Simulation summary

Crystal & Symmetry & Method & Maximum ρλ over the transport axes [×10⁻¹⁶ Ω m²] \\
\hline
La$_{2}$Pd$_{6}$As$_{3}$ & P$\bar{6}$2m & DFT (r2SCAN) & 33.8 \\